YGaSn2 [I4/mmm, tetragonal]
functional: DFT (r2SCAN)
remark: metallic, and in good metals electrons carry most of the heat
B/G: 1.80
longitudinal wave velocity: 4.05 km s⁻¹
shear-wave speed cs: 2.29 km s⁻¹
average speed of sound: 2.55 km s⁻¹
Debye characteristic temperature: 264 K
κph,min: 0.58 W/m-K

Ti3Mn2Au [P4/mmm, tetragonal]
functional: DFT (r2SCAN)
remark: metallic, and in good metals electrons carry most of the heat
B/G: 1.92
longitudinal wave velocity: 4.26 km s⁻¹
shear-wave speed cs: 2.36 km s⁻¹
average speed of sound: 2.63 km s⁻¹
Debye characteristic temperature: 315 K
κph,min: 0.81 W/m-K

La4SbTe2S [P2/m]
functional: r²SCAN+rVV10
remark: metallic, and in good metals electrons carry most of the heat
B/G: 1.91
longitudinal wave velocity: 4.16 km s⁻¹
shear-wave speed cs: 2.31 km s⁻¹
average speed of sound: 2.57 km s⁻¹
Debye characteristic temperature: 241 K
κph,min: 0.49 W/m-K

AgRhO2 [P63/mmc, hexagonal]
functional: DFT (r2SCAN)
B/G: 4.19
longitudinal wave velocity: 5.23 km s⁻¹
shear-wave speed cs: 2.23 km s⁻¹
average speed of sound: 2.52 km s⁻¹
Debye characteristic temperature: 321 K
κph,min: 0.99 W/m-K

PdIrSe4 [P2/m, monoclinic]
functional: r²SCAN+rVV10
remark: metallic, and in good metals electrons carry most of the heat
B/G: 2.17
longitudinal wave velocity: 3.67 km s⁻¹
shear-wave speed cs: 1.96 km s⁻¹
average speed of sound: 2.19 km s⁻¹
Debye characteristic temperature: 240 K
κph,min: 0.57 W/m-K

LaYAu2 [Amm2, orthorhombic]
functional: DFT (r2SCAN)
remark: metallic, and in good metals electrons carry most of the heat
B/G: 3.90
longitudinal wave velocity: 3.25 km s⁻¹
shear-wave speed cs: 1.42 km s⁻¹
average speed of sound: 1.61 km s⁻¹
Debye characteristic temperature: 162 K
κph,min: 0.39 W/m-K

ThZn2 [P6/mmm, hexagonal]
functional: DFT (r2SCAN)
remark: metallic, and in good metals electrons carry most of the heat
B/G: 2.47
longitudinal wave velocity: 3.63 km s⁻¹
shear-wave speed cs: 1.86 km s⁻¹
average speed of sound: 2.09 km s⁻¹
Debye characteristic temperature: 224 K
κph,min: 0.53 W/m-K

RhTe2S6 [C2/m, monoclinic]
functional: r²SCAN+rVV10
remark: metallic, and in good metals electrons carry most of the heat
B/G: 2.28
longitudinal wave velocity: 3.44 km s⁻¹
shear-wave speed cs: 1.81 km s⁻¹
average speed of sound: 2.02 km s⁻¹
Debye characteristic temperature: 213 K
κph,min: 0.49 W/m-K

Mg4Zr3 [I4/mmm, tetragonal]
functional: DFT (r2SCAN)
remark: metallic, and in good metals electrons carry most of the heat
B/G: 1.79
longitudinal wave velocity: 5.18 km s⁻¹
shear-wave speed cs: 2.93 km s⁻¹
average speed of sound: 3.26 km s⁻¹
Debye characteristic temperature: 344 K
κph,min: 0.77 W/m-K

TiNbAs2 [P-3m1, trigonal]
functional: DFT (r2SCAN)
remark: metallic, and in good metals electrons carry most of the heat
B/G: 1.86
longitudinal wave velocity: 5.86 km s⁻¹
shear-wave speed cs: 3.28 km s⁻¹
average speed of sound: 3.65 km s⁻¹
Debye characteristic temperature: 416 K
κph,min: 1.0 W/m-K

Pd6CuBi [P4/mmm, tetragonal]
functional: DFT (r2SCAN)
remark: metallic, and in good metals electrons carry most of the heat
B/G: 4.64
longitudinal wave velocity: 4.10 km s⁻¹
shear-wave speed cs: 1.68 km s⁻¹
average speed of sound: 1.90 km s⁻¹
Debye characteristic temperature: 226 K
κph,min: 0.66 W/m-K

Mg3In4 [Cmmm, orthorhombic]
functional: DFT (r2SCAN)
remark: metallic, and in good metals electrons carry most of the heat
B/G: 2.44
longitudinal wave velocity: 3.64 km s⁻¹
shear-wave speed cs: 1.87 km s⁻¹
average speed of sound: 2.10 km s⁻¹
Debye characteristic temperature: 219 K
κph,min: 0.50 W/m-K

Y2MgZn4Al3 [P-4m2, tetragonal]
functional: DFT (r2SCAN)
remark: metallic, and in good metals electrons carry most of the heat
B/G: 1.74
longitudinal wave velocity: 5.33 km s⁻¹
shear-wave speed cs: 3.04 km s⁻¹
average speed of sound: 3.38 km s⁻¹
Debye characteristic temperature: 378 K
κph,min: 0.89 W/m-K

RbSnSe2S [P-1, triclinic]
functional: r²SCAN+rVV10
B/G: 2.01
longitudinal wave velocity: 2.80 km s⁻¹
shear-wave speed cs: 1.53 km s⁻¹
average speed of sound: 1.71 km s⁻¹
Debye characteristic temperature: 164 K
κph,min: 0.34 W/m-K

Pd2SnS3 [P-3m1, trigonal]
functional: DFT (r2SCAN)
remark: metallic, and in good metals electrons carry most of the heat
B/G: 2.55
longitudinal wave velocity: 3.70 km s⁻¹
shear-wave speed cs: 1.88 km s⁻¹
average speed of sound: 2.10 km s⁻¹
Debye characteristic temperature: 233 K
κph,min: 0.57 W/m-K

La2Pd3P4 [P-4m2, tetragonal]
functional: DFT (r2SCAN)
remark: metallic, and in good metals electrons carry most of the heat
B/G: 2.04
longitudinal wave velocity: 5.25 km s⁻¹
shear-wave speed cs: 2.86 km s⁻¹
average speed of sound: 3.19 km s⁻¹
Debye characteristic temperature: 356 K
κph,min: 0.86 W/m-K